## Na4NiRhO6 [C2]
r2SCAN+U results
cell volume (24 atoms): 258.7 Å³

## cubic antiperovskite Ba3SnO
vdW-DF3-opt1 results
cell volume: 156.9 Å³
number of atoms in the cell: 5

## Cs2SnBrCl3I2 [Fmm2]
r2SCAN+D3(BJ) results
cell volume (Z = 4): 1308 Å³

## SrCuSi [P6_3/mmc]
DFT-PBEsol results
cell volume: 132.0 Å³
number of atoms in the cell: 6

## MoW3 [Immm]
PET-OMat-S (machine-learned potential) results
cell volume: 128.6 Å³
number of formula units Z: 2
volume per atom: 16.08 Å³

## Hf2GeTiO8 [Cmmm]
DFT-r2SCAN results
cell volume: 267.7 Å³
number of formula units Z: 2
volume per atom: 11.16 Å³

## K2Bi2O2SSe [P4mm]
BEEF-vdW results
cell volume (8 atoms): 181.0 Å³
volume per atom: 22.62 Å³

## WV3N4 [P-3m1]
PET-MAD-S 1.6 (machine-learned potential) results
cell volume (8 atoms): 71.66 Å³

## CsRbAu2Hg2 [P-3m1]
DFT-r2SCAN results
cell volume: 204.1 Å³
number of formula units Z: 1

## Li5Ga4 [P-3m1]
DFT-r2SCAN results
cell volume (9 atoms): 133.0 Å³

## ZrTi3N4 [Cmmm]
MACE-MPA-0 (machine-learned potential) results
cell volume (16 atoms): 164.4 Å³

## ZrGeO4 [Cmmm]
DFT-PBEsol results
cell volume (Z = 2): 133.5 Å³

## Cs3AuSn4 [Pmmn]
DFT-r2SCAN results
cell volume (16 atoms): 702.1 Å³

## Ra3Mo2O9 [R-3c]
r2SCAN+U results
cell volume (hexagonal axes, Z = 6): 1318 Å³

## CaB6 [Pm-3m]
HSEsol results
cell volume (Z = 1): 69.93 Å³

## MgCrV(PO4)2F2 [P-1]
r2SCAN+U results
cell volume (15 atoms): 174.0 Å³

## PtBa [P6_3/mmc]
CHGNet 0.3.0 (machine-learned potential) results
cell volume: 126.3 Å³
number of atoms in the cell: 4

## orthorhombic PdS2
rev-vdW-DF2 results
cell volume (Z = 4): 229.1 Å³
volume per atom: 19.09 Å³

## 1T-TiS2 [P-3m1]
HSE06+D3(BJ) results
cell volume: 53.61 Å³
number of atoms in the cell: 3

## AuCuSbBi [P3m1]
PET-OMat-S (machine-learned potential) results
cell volume (Z = 1): 92.50 Å³

## RuCoPtNi [Pmmm]
WC results
cell volume: 49.95 Å³
number of formula units Z: 1

## V4Al6O15 [P1]
PBE+U results
cell volume (Z = 1): 340.8 Å³

## Al3GaS4Te2 [Cm]
DFT-HSE06 results
cell volume (20 atoms): 519.1 Å³

## LuYAl2O6 [P4/mmm]
SevenNet-l3i5 (machine-learned potential) results
cell volume (Z = 1): 101.1 Å³